Simulation summary

formula & symmetry & method & result \\
\hline
SrAl2ZrO6 & P4/mmm & r²SCAN+rVV10 & unit cell volume 99.38 Å³; number of atoms in the cell 10 \\
B20 MnSi & P2$_1$3, No. 198 & revPBE & unit cell volume 93.44 Å³; number of formula units Z 4 \\
Ho3 Pr1 Rb4 Se8 & R-3m, No. 166 & r²SCAN+rVV10 & unit cell volume (hexagonal axes) 1463 Å³; number of atoms in the cell 48 \\
alpha-CsReO$_4$ & I4$_1$/amd, No. 141 & PBEsol & unit cell volume (24 atoms) 511.4 Å³; volume per atom 21.31 Å³ \\
InSb3Se3Te3 & Cm & MACE-MPA-0+D3(BJ) (machine-learned potential) & unit cell volume 570.7 Å³; number of atoms in the cell 20 \\
Ni3 O5 Sr2 & Immm, No. 71 & MACE-MPA-0 (machine-learned potential) & unit cell volume 257.4 Å³; number of atoms in the cell 20 \\
Ge1 In1 La1 N2 O2 & P3m1, No. 156 & HSE06 & unit cell volume (7 atoms) 113.4 Å³; volume per atom 16.20 Å³ \\
Cd1 S1 Se1 Zn1 & Pm, No. 6 & PBEsol & unit cell volume 187.1 Å³; number of formula units Z 2 \\
Dy1 Ir2 Si2 & P4/nmm, No. 129 & r2SCAN & unit cell volume 165.1 Å³; number of formula units Z 2; volume per atom 16.51 Å³ \\
Sr(OH)Cl·2H$_2$O & Cm, No. 8 & r²SCAN+rVV10 & unit cell volume (20 atoms) 252.6 Å³ \\
Ba2 O10 P2 U1 & C2/m, No. 12 & r²SCAN+D3(BJ)-ATM & unit cell volume 464.0 Å³; number of atoms in the cell 30; volume per atom 15.47 Å³ \\
Na1 O3 V1 & Cmcm, No. 63 & r²SCAN+U+rVV10 & unit cell volume 288.4 Å³; number of atoms in the cell 20; volume per atom 14.42 Å³ \\
Hf1 N3 Zr2 & I4/mmm, No. 139 & PET-OMat-S (machine-learned potential) & unit cell volume (Z = 2) 143.8 Å³ \\
B2 Cs6 O1 S5 & Pm, No. 6 & r2SCAN & unit cell volume 680.0 Å³; number of formula units Z 1 \\
Ba8AuIn2 & C2/m & PET-OMAD-S (machine-learned potential) & unit cell volume (22 atoms) 920.0 Å³ \\
Bi2GeTe4 & R-3m & r²SCAN+rVV10 & unit cell volume (hexagonal axes) 682.3 Å³; number of formula units Z 3 \\
HfVO4 & P-4m2 & PBE & unit cell volume (6 atoms) 62.47 Å³ \\
alpha-FeO(OH) & - & r²SCAN+U+rVV10 & unit cell volume (16 atoms) 137.8 Å³ \\
Cu3Mn(IO3)6 & P-1 & r2SCAN & unit cell volume (28 atoms) 407.4 Å³ \\
Hf1 O8 Ti1 Zr2 & Pmm2, No. 25 & PBE & unit cell volume 133.5 Å³; number of formula units Z 1; volume per atom 11.13 Å³ \\
Al1 La1 O3 & I4/mcm, No. 140 & SevenNet-0 (machine-learned potential) & unit cell volume (Z = 4) 222.7 Å³ \\
Au1 Cs4 Se1 & I4$_1$/amd, No. 141 & r2SCAN & unit cell volume (24 atoms) 1250 Å³ \\
Ge3 Si1 & P3m1, No. 156 & GFN1-xTB (tight binding) & unit cell volume 94.92 Å³; number of formula units Z 1; volume per atom 23.73 Å³ \\
T2-MgAl2C2 & P-3m1 & PBEsol & unit cell volume 56.95 Å³; number of atoms in the cell 5 \\